{"formula": "orthorhombic platinum silicide", "sg": "Pnma, No. 62", "xc": "GGA-PBE", "cell volume [Å³]": 123.0, "number of atoms in the cell": 8}